First-principles data

Calculations on GeSi in No. 225 with CHGNet 0.3.0 (machine-learned potential) yield a unit cell volume of 140.0 Å³, a number of formula units Z of 4 and a volume per atom of 17.50 Å³.